Q: What does vdW-DF-C09 give for Al<sub>2</sub>ZnPtLa (I4mm)?
A: The volume of the unit cell is 195.5 Å³ and the number of atoms in the cell is 10.